Computed values

Ca1 H1 Mn1 P1 (P4/nmm, No. 129) by r²SCAN+rVV10 → volume of the unit cell (8 atoms) 124.2 Å³
Cr1 Tb6 Te2 (P-62m, No. 189) by r2SCAN → cell volume (Z = 1) 251.2 Å³